Computed values

C10H20Br2GeS4 (space group P2/c)
functional: r2SCAN+rVV10
C11: 18.7 GPa
C12: 7.2 GPa
C13: 10.2 GPa
C22: 18.7 GPa
C23: 9.4 GPa
C33: 14.3 GPa

Ag2HgSiTe2Se2 (space group C2)
functional: r2SCAN+rVV10
C11: 44.7 GPa
C12: 25.7 GPa
C13: 22.8 GPa
C22: 48.7 GPa
C23: 33.8 GPa
C33: 60.1 GPa